Calculated properties

ZnHfN2 in I41/amd, (101) surface, ending in ZnN over HfN, from the bulk band edges
functional: r²SCAN
surface ionization energy: 4.77 eV

monoclinic terbium oxyhydroxide (TbO(OH)) in P2<sub>1</sub>/m, (10-1)-oriented surface, H-terminated, with O beneath, from the bulk band edges
functional: HSE06
remark: 4f levels left out
surface ionization energy: 6.38 eV

In2GaP2As in I-4m2, (100) surface, 8.2 Å film
functional: TPSS
surface ionization energy: 5.00 eV

triclinic C<sub>10</sub>H<sub>12</sub>FeN<sub>6</sub>O<sub>2</sub>PdS<sub>4</sub> in P-1, (10-1)-oriented surface, H-terminated, with CN (out of CHN), N, 2 H, a half layer of C, 2 C, a half layer of H, H, C, N, CH (out of CHN) and HS beneath, from the bulk band edges
functional: HSE06
surface ionization energy: 6.18 eV

Tutton salt Cs<sub>2</sub>Cr(SO<sub>4</sub>)<sub>2</sub>·6H<sub>2</sub>O, (10-2)-oriented surface, H-terminated, with O, a half layer of H, a half layer of H, H and O beneath, from the bulk band edges
functional: r2SCAN+U
surface ionization energy: 3.48 eV

CuMg2InSe4 in Cm, (001) surface, ending in Mg over Se, from the bulk band edges
functional: HSE06
surface ionization energy: 4.95 eV

rhombohedral Nb<sub>2</sub>Ru<sub>3</sub>Ge<sub>2</sub> in R3m, (01-15)-oriented surface, Nb-terminated, with Ru and Ge beneath, from the bulk band edges
functional: HSE06
surface ionization energy: 4.00 eV

BaSnCuSe3 in P21/m, (010) surface, 8.3 Å film
functional: PBEsol
surface ionization energy: 4.08 eV